When stibnite Sb<sub>2</sub>S<sub>3</sub> (space group Pnma, orthorhombic) is calculated with PBE0 (remark: the highest of several in any direction), the zone-center LO phonon frequency is 367 cm^-1.